First-principles data

## Pt supported on Re-covered Rh(111) at 150°C under an external strain of +1%
PBE results
d-band center: -3.13 eV
minimum energy change for swapping with a second-layer atom: 0.44 eV
energy of CO adsorption: -1.39 eV
M–CO stretching frequency of atop CO: 475 cm-1
C–O stretching wavenumber of CO adsorbed at a top site: 2067 cm-1